Ir₃Ru₇ (space group P6̄m2, hexagonal) by r2SCAN => conventional cell volume 137.9 Å³, number of atoms in the cell 10
MoNiO₄ (space group P2₁/c, monoclinic) by r2SCAN+U => conventional cell volume (24 atoms) 305.0 Å³
Sn₂Hg₃Se₄Te (space group R3m, rhombohedral) by PET-OMAD-S (machine-learned potential) => conventional cell volume (hexagonal axes, 30 atoms) 747.7 Å³
Fe₂BaS₄ (space group P6₃22, hexagonal) by PET-OMat-S (machine-learned potential) => conventional cell volume 341.5 Å³, number of formula units Z 2, volume per atom 24.39 Å³
Sr₂SSe (space group R3m, rhombohedral) by PBEsol => conventional cell volume (hexagonal axes) 339.7 Å³, number of formula units Z 3, volume per atom 28.31 Å³
GaSb-I by r2SCAN+D3(BJ) => conventional cell volume 227.3 Å³, number of atoms in the cell 8
LuPd2 (space group I4/mmm) by PBE => conventional cell volume (6 atoms) 111.8 Å³
gray As (space group R3̄m, rhombohedral) by PBE+D3(BJ) => conventional cell volume (hexagonal axes) 125.4 Å³, number of atoms in the cell 6, volume per atom 20.90 Å³
InKH₂ (space group Cmcm, orthorhombic) by SG4 => conventional cell volume 338.3 Å³, number of formula units Z 4, volume per atom 21.14 Å³
PbCd₂S₂Te (space group Imm2, orthorhombic) by TPSS (remark: doubtful: it relaxed to a cell whose proportions differ from the given one's by over 8%) => conventional cell volume (12 atoms) 361.1 Å³
Cd2HgSSe2 (space group I-4m2) by PBEsol => conventional cell volume (Z = 2) 327.6 Å³
beta-MgCl2 (space group P-3m1) by r2SCAN+rVV10 => conventional cell volume (3 atoms) 65.88 Å³
HfTi3C4 (space group Cmmm) by PET-OMat-S (machine-learned potential) => conventional cell volume 173.3 Å³, number of atoms in the cell 16
In3PAs2 (space group I-4m2) by optB88-vdW => conventional cell volume (Z = 2) 347.0 Å³
Sc3AgAl3Sn2 (space group P-62m) by r2SCAN => conventional cell volume (9 atoms) 180.9 Å³, volume per atom 20.10 Å³
GaBF4 (space group Pnma) by r2SCAN => conventional cell volume 335.5 Å³, number of atoms in the cell 24, volume per atom 13.98 Å³
HfSiAs (space group P4/nmm, tetragonal) by r2SCAN => conventional cell volume (6 atoms) 106.0 Å³, volume per atom 17.66 Å³
Be₂ThH₂ (space group P3̄m1, trigonal) by r2SCAN => conventional cell volume (10 atoms) 115.9 Å³
ZrMg₂GeO₆ (space group R3, rhombohedral) by MACE-MPA-0 (machine-learned potential) => conventional cell volume (hexagonal axes, Z = 3) 328.8 Å³, volume per atom 10.96 Å³
IrGdSi (space group Pnma, orthorhombic) by r2SCAN => conventional cell volume 217.9 Å³, number of atoms in the cell 12
RuNb (space group P6₃/mmc, hexagonal) by MACE-MPA-0 (machine-learned potential) => conventional cell volume (Z = 2) 72.27 Å³, volume per atom 18.07 Å³
Cu2CdSnTe4 (space group I-42m) by HSE06+D3 => conventional cell volume 461.8 Å³, number of atoms in the cell 16
Co₃Ti₃GeSi₂ (space group P6̄2m, hexagonal) by PBEsol => conventional cell volume (9 atoms) 115.9 Å³
Bi₂Se₂IBr (space group Pm, monoclinic) by r2SCAN+D4 => conventional cell volume 205.7 Å³, number of atoms in the cell 6
Ni₃NaF₁₂ (space group P1̄, triclinic) by r2SCAN+U => conventional cell volume (Z = 1) 184.0 Å³
Ti3Fe2Pd (space group P4/mmm) by r2SCAN => conventional cell volume 81.88 Å³, number of formula units Z 1
Co₅Ir (space group C2/m, monoclinic) by LDA (remark: doubtful) => conventional cell volume 127.7 Å³, number of atoms in the cell 12, volume per atom 10.64 Å³
Ni₅MgAsP (space group C2/c, monoclinic) by PET-OMat-S (machine-learned potential) => conventional cell volume 414.7 Å³, number of formula units Z 4, volume per atom 12.96 Å³
Ta2CrMnCo2 (space group C2/m) by SevenNet-0 (machine-learned potential) => conventional cell volume 157.2 Å³, number of atoms in the cell 12
zircon-type VNdO₄ by B3LYP => conventional cell volume 356.4 Å³, number of atoms in the cell 24
SnHfO3 (space group Pm-3m) by PBEsol => conventional cell volume (5 atoms) 68.63 Å³
Al₂GaInO₆ (space group R3, rhombohedral) by MACE-MPA-0 (machine-learned potential) => conventional cell volume (hexagonal axes, 30 atoms) 301.5 Å³, volume per atom 10.05 Å³